Task: estimate the isotropic Eliashberg theory in r²SCAN result for Zr₃NiRuRhIn₃ (P6̄).
Answer: superconducting critical temperature Tc from the isotropic Eliashberg equations 4.5 K